Simulation summary

DFT-PBE run on Ti3TaN4 in P-3m1 finished: unit-cell volume = 81.36 Å³, number of formula units Z = 1, volume per atom = 10.17 Å³
r²SCAN+rVV10 run on MgLaGeSb in P4/nmm finished: unit-cell volume = 204.4 Å³, number of atoms in the cell = 8, volume per atom = 25.55 Å³
r²SCAN+D3(BJ) run on SnTaZrSe6 in Cm finished: unit-cell volume (Z = 2) = 449.0 Å³
PBE+U run on Co2CdSiO5 in P4/nmm finished: unit-cell volume (18 atoms) = 211.0 Å³
r²SCAN+rVV10 run on Ag2MnHfSe4 in Pm finished: unit-cell volume (Z = 1) = 180.9 Å³
r²SCAN+rVV10 run on Sc10Bi3Te3 in P-62m finished: unit-cell volume = 372.0 Å³, number of formula units Z = 1
DFT (LDA) run on MnSiSb2 in P3m1 finished: unit-cell volume = 101.3 Å³, number of atoms in the cell = 4
MACE-MPA-0 (machine-learned potential) run on TiAg5 in P4/mmm finished: unit-cell volume = 107.0 Å³, number of atoms in the cell = 6
DFT-PBEsol run on AuRb2Cs2IBr2 in Cmmm finished: unit-cell volume (Z = 2) = 729.5 Å³
DFT-PBEsol run on Mo4C3 in R-3m finished: unit-cell volume (hexagonal axes) = 235.4 Å³, number of formula units Z = 3
HSE06+D3 run on Au2Y in I4/mmm finished: unit-cell volume = 118.4 Å³, number of formula units Z = 2
DFT-PBE run on Hf5C2N3 in R-3m finished: unit-cell volume (hexagonal axes) = 361.1 Å³, number of formula units Z = 3
DFT-PBEsol run on CuAgLiPS4 in Aem2 finished: unit-cell volume = 605.1 Å³, number of formula units Z = 4
MACE-MPA-0 (machine-learned potential) run on ZrNbB2 in Amm2 finished: unit-cell volume = 99.51 Å³, number of formula units Z = 2
r²SCAN+rVV10 run on RuNbTe in R-3m finished: unit-cell volume (hexagonal axes) = 412.2 Å³, number of formula units Z = 6
r²SCAN+rVV10 run on YLaO2I2 in P4mm finished: unit-cell volume = 149.8 Å³, number of atoms in the cell = 6
DFT-r2SCAN run on KTeF7 in Fmm2 finished: unit-cell volume (Z = 4) = 713.2 Å³
DFT-PBEsol run on Ba3As2Sb in P-62m finished: unit-cell volume = 446.1 Å³, number of formula units Z = 2, volume per atom = 37.18 Å³
DFT-PBEsol run on LiSnS3 in P4mm finished: unit-cell volume = 118.3 Å³, number of formula units Z = 1
r²SCAN+D3 run on lanthanum tritelluride in Cmcm finished: unit-cell volume = 516.0 Å³, number of formula units Z = 4, volume per atom = 32.25 Å³
GAM run on ZnFeY2C in P4/mmm finished: unit-cell volume (5 atoms) = 91.60 Å³
DFT-r2SCAN run on Sn4AgPt3 in Cmce finished: unit-cell volume = 665.9 Å³, number of atoms in the cell = 32
DFT-r2SCAN run on Ca4H7F in P-43m finished: unit-cell volume = 159.7 Å³, number of atoms in the cell = 12
DFT-HSE06 run on SrCaP4O12 in C2 finished: unit-cell volume (36 atoms) = 523.1 Å³
optB86b-vdW run on GaInIr2 in P4/mmm finished: unit-cell volume = 61.87 Å³, number of formula units Z = 1, volume per atom = 15.47 Å³
PET-OMat-S (machine-learned potential) run on Pt5Ni3Ge2Si6 in Pm finished: unit-cell volume (Z = 1) = 232.2 Å³
SevenNet-0 (machine-learned potential) run on Al2LaGe2 in P-3m1 finished: unit-cell volume (Z = 1) = 114.3 Å³
PET-OMat-S (machine-learned potential) run on HgMg3STe3 in P3m1 finished: unit-cell volume = 256.0 Å³, number of atoms in the cell = 8, volume per atom = 32.00 Å³
SevenNet-l3i5 (machine-learned potential) run on TiWN2 in I41/amd finished: unit-cell volume (Z = 4) = 163.0 Å³
DFT-PBEsol run on CdK2GeSe3S in Cmm2 finished: unit-cell volume = 837.0 Å³, number of atoms in the cell = 32
DFT-PBE run on L10 PdAu finished: unit-cell volume = 33.10 Å³, number of formula units Z = 1
PET-OMAD-S (machine-learned potential) run on tetragonal chromium monoboride finished: unit-cell volume = 130.1 Å³, number of atoms in the cell = 16, volume per atom = 8.130 Å³